Calculated properties

Within HSE06, SrAg4F12 (space group Im-3m) is found to have a theoretical energy gap of 0.00 eV.

Within r²SCAN+rVV10 with HSE06 band edges, Cmc21 Gd3GaO6(110) on P4/mmm K2PdCl4(201) (remark: 4f levels left out) is found to have a valence band offset Ev(Gd3GaO6) − Ev(K2PdCl4) of 1.56 eV and a conduction band offset Ec(Gd3GaO6) − Ec(K2PdCl4) of 3.83 eV.

Within r2SCAN, RuAsTe (space group P-1) is found to have an a-axis length of 6.328 Å, a lattice constant b of 6.394 Å and a unit cell dimension c of 6.439 Å.

Ir12In2Si7 (space group P-6) was studied in r2SCAN, where its ρλ along the worst axis equals 49.4 ×10⁻¹⁶ Ω m².

Within r2SCAN, TiVGe (space group I4/mmm) is found to have an interband ε2 at 3 eV of 14 and an interband ε2 at 5 eV of 10.

Ga5AlN6 (space group P3m1) was studied in HSE06, where its theoretical energy gap equals 3.31 eV.

Within r2SCAN, Zr5O2 (510) (space group C2/c) is found to have a surface energy per unit area of 1.74 J m⁻².

Within r²SCAN+SOC, CaBr2·4H2O (space group P-1) is found to have a valence-band spin splitting of 0.00 meV, a linear-in-k valence-band spin-splitting parameter of 0.00 eV Å, a spin splitting ΔCB of 0.00 meV and a SOC-induced spin-splitting parameter α (conduction band) of 0.00 eV Å.

Hf6TeSe3 (space group Amm2) was studied in HSE06+D3(BJ), where its N(E) within ~0.2 eV of EF equals 0.270 states/eV per atom.

ZnGa2Te3S (space group P1) (at 600 kelvin) was studied in r²SCAN+rVV10, where its phonon thermal conductivity along the a axis equals 3.1 W m⁻¹ K⁻¹, its b-axis lattice thermal conductivity equals 3.0 W m⁻¹ K⁻¹ and its κL,c equals 3.5 W m⁻¹ K⁻¹.

LuIrSi (space group Pnma) was studied in r2SCAN, where its unscreened free-carrier plasma energy ħω_p equals 2.48 eV, its lowest principal unscreened plasma frequency equals 1.96 eV, its ħω of the lowest plasmon equals 19.09 eV, its total solar absorptance of an opaque surface equals 54 %, its daylight transmission at 10 nm thickness equals 31 % and its spectral width of the hyperbolic regime equals 0.00 eV.

Within r2SCAN, diiron phosphide (Fe2P) (space group P-62m) is found to have a formation enthalpy of -0.31 eV atom⁻¹. When it is measured, the formation enthalpy is -0.556 eV/atom (298 K).

Within PBEsol, CaCu4In (space group F-43m) (biaxially strained by +2% in the (110) plane) is found to have an average volume per atom of 15.6 Å^3/atom.

K2ZnSn (space group Cmcm) was studied in r2SCAN, where its crystallographic density Dx equals 3.07 g/cm³, its decomposition energy (negative if stable) equals -24 meV/atom and its E_coh per atom equals 1.85 eV atom⁻¹.

SrAtF (space group P4/nmm) was studied in HSE06, where its theoretical energy gap equals 4.21 eV.

Sc2FeRh5B2 (space group P4/mbm) was studied in r2SCAN, where its principal EFG component Vzz at the B site equals 0.21 ×10²¹ V/m², its electric field gradient asymmetry η at the boron nucleus equals 0.88, its B quadrupolar coupling constant CQ (absolute value) equals 0.205 MHz and its B NQR frequency ν_NQR (highest line) equals 0.115 MHz.